Simulation summary

| Compound | Symmetry | Functional | Stiffness coefficient c44 [GPa] | Stiffness coefficient c55 [GPa] | Stiffness coefficient c66 [GPa] | Stiffness coefficient c15 [GPa] | Stiffness coefficient c25 [GPa] | Stiffness coefficient c35 [GPa] |
|---|---|---|---|---|---|---|---|---|
| Bi7Ir3O18 | Cm, No. 8 | r²SCAN | 68.5 | 40.0 | 33.1 | 33.6 | 19.9 | 7.8 |